Compound & Symmetry & Functional & Result \\
\hline
Al₂BP₃ & P3m1 & PET-OMat-S (machine-learned potential) & cell volume V 106.8 Å³; number of formula units Z 1; volume per atom 17.79 Å³ \\
CoInF5 & C2/c & r2SCAN+U & cell volume (Z = 4) 381.1 Å³ \\